DFT results

COTe [No. 160], under uniaxial strain of +2% in the [11-20] direction; PET-OMat-S+D3(BJ) (machine-learned potential) (remark: without LO-TO splitting); maximum zone-center phonon frequency (no LO-TO splitting) 1950 cm^-1
ZnSn$_{2}$F$_{6}$ [No. 14]; r2SCAN meta-GGA (remark: without LO-TO splitting); maximum zone-center phonon frequency (no LO-TO splitting) 477 cm^-1
AgGaSeTe [I212121]; PET-OMAD-S (machine-learned potential) (remark: without LO-TO splitting); maximum zone-center phonon frequency (no LO-TO splitting) 219 cm^-1
AlB2-type chromium diboride, +1.5% (0001) biaxial strain; DFT (PBEsol) (remark: without LO-TO splitting); maximum zone-center phonon frequency (no LO-TO splitting) 899 cm^-1